Simulation summary

At the PBEsol+DMFT level, L12 Fe3Ge shows an electronic specific heat coefficient Cel/T of 138.04 mJ/(mol K²). At the PBEsol+DMFT level, C2Co5Ga (Immm) (under biaxial strain of +1% in the (001) plane) shows an electronic specific heat coefficient Cel/T of 25.816 mJ/(mol K²).